Simulation summary

LiHf2Ti [P4/mmm] | r²SCAN | frequency of the lowest Γ-point optical mode (negative values denote imaginary frequencies) 78.92 cm-1